formula & symmetry & method & shortest Sc–Rh bond length [Å] & shortest Rh–Sn bond length [Å] \\
\hline
Sc$_2$Rh$_3$Sn & #164 & r2SCAN & 2.73 & 2.77 \\